Calculated properties

formula	space group	case	functional	remark	effective mass of electrons [m_e]
F₆ScTlZn	Imma	-	r2SCAN	-	1.70
As2OS2	C2/m	-	HSE06+D3	-	0.47
C16H12ClNOS	P-1	-	r²SCAN+rVV10	-	8.10
C₁₂H₁₂Cl₄CuN₂	P-1	-	r²SCAN+rVV10	-	8.60
K₂SnTe₄U	P2/m	-	r²SCAN+rVV10	-	7.60
C6H6ClN3	P21/c	-	r²SCAN+rVV10	-	3.80
Mg2Zn6SeSTe6	Cm	on the lattice of Cd2Zn6SeSTe6	r2SCAN	-	0.14
Pb2Ac2O7	Fd-3m	-	r2SCAN	-	0.29
BiCs₂F₅O	I4mm	-	r2SCAN	-	1.28
Cl₆InLu	C2/c	-	r²SCAN+D3(BJ)	-	0.98
vacancy-ordered double perovskite Br₆Cs₂Te	Fm-3m	-	rSCAN	-	0.45
O₃SiZn	R3c	-	HSE06	-	0.34
Cs₄CuKO₂Te	P4/mmm	-	SCAN+rVV10	-	0.49
Bi₂O₅Rb₄	Cm	-	r2SCAN	-	1.40
ZrTi2S5Se	Cm	-	r²SCAN+rVV10	doubtful: the gap is so narrow that the bands may be inverted	0.65
C₁₆H₁₀N₄	P-1	-	r²SCAN+rVV10	-	1.60